DFT results

We ran r²SCAN with the coupling to phonons on the holmium yttrium ruthenium boride HoYRu2B4 in Amm2 and found that its linear specific heat coefficient at the r2SCAN level is 7.24 mJ/(mol K²).